DFT results

Task: estimate the r²SCAN+U result for Cs2KCoF6 [Immm].
Answer: paramagnetic Curie temperature θp -1.3 K

Task: estimate the r²SCAN+U result for FrCo3O6 [C2/m].
Answer: paramagnetic Curie temperature θp -91 K

Task: estimate the r²SCAN+U result for Cu3Mo2O9 [Pnma].
Answer: paramagnetic Curie temperature θp -23 K

Task: estimate the r²SCAN+U result for Ba2CrO3Cl [P4/nmm].
Answer: paramagnetic Curie temperature θp 12 K

Q: What does r²SCAN+U give for CaCuGe2O6 [P21/c]?
A: The paramagnetic Curie temperature θp is -3.9 K.

Q: What does r²SCAN+U give for Ti4VO8 [P1]?
A: The paramagnetic Curie temperature θp is -63 K.

Task: estimate the DFT-r2SCAN result for Mn2RhS4 [P4122] (remark: With all its spins parallel, the crystal lies 52 meV per spin above this order in r2SCAN, which is far more than in the model. So its spins don't follow the model, and none of these values can be relied on).
Answer: paramagnetic Curie temperature θp -210 K

Q: What does DFT-r2SCAN give for V6AlAs [Pm-3]?
A: The paramagnetic Curie temperature θp is 18 K.

Task: estimate the r²SCAN+U result for CuMg2Nb2O8 [C2/c].
Answer: paramagnetic Curie temperature θp 13 K

Q: What does DFT-r2SCAN give for double perovskite LiLa2IrO6?
A: The paramagnetic Curie temperature θp is 33 K.

Task: estimate the DFT-r2SCAN result for FeGa2Se4 [I-4].
Answer: paramagnetic Curie temperature θp -30 K

Q: What does r²SCAN+U give for Cd2Co3O8 [P-1]?
A: The paramagnetic Curie temperature θp is -3.5 K.

Task: estimate the r²SCAN+U result for ZnVO(SeO3)2 [P21/c].
Answer: paramagnetic Curie temperature θp -0.95 K

Task: estimate the r²SCAN+U result for CaCoTeO6 [Cc].
Answer: paramagnetic Curie temperature θp 5.9 K

Q: What does r²SCAN+U give for CrHfF6 [I4/mmm] (remark: Some of its fitted couplings may be false, so none of these values can be relied on)?
A: The paramagnetic Curie temperature θp is -4.6 K.

Q: What does r²SCAN+U+rVV10 give for Cs2CoBr2F2 [C2/m]?
A: The paramagnetic Curie temperature θp is 6.9 K.